Calculated properties

Formula, Space group, System, Functional, Result
trigonal C3 Hf1 Nb2, "P-3m1, No. 164", (10-12) face, r2SCAN meta-GGA, work function 3.50 eV
BaSrMgSi2O7, P21, -, r2SCAN meta-GGA, mean on site force constant (Ba) 115 N/m; mean on site force constant (Sr) 109 N/m; mean on site force constant (Mg) 217 N/m; mean on site force constant (Si) 743 N/m; mean on site force constant (O) 287 N/m